Task: estimate the r2SCAN+rVV10 result for tetragonal AgAuAl2Te4 (#121).
Answer: tellurium electric field gradient (Vzz) -23.3 ×10²¹ V/m² and Te-site field-gradient asymmetry parameter 0.58